{"compound": "Mg₂Pb₄Se₅Te", "space_group": "P3̄m1, #164", "system": "ε_biax = +1.2% in the (112̄0) plane", "method": "PBEsol", "E(ε) − E(0) [meV atom⁻¹]": 2.253, "avg. in-plane stress (+ = tension) [GPa]": 1.112}
{"compound": "wolframite WNiO₄", "method": "vdW-DF-cx", "E_f [eV atom⁻¹]": -1.75, "observed": "formation enthalpy = -1128.4 kJ/mol (298 K)"}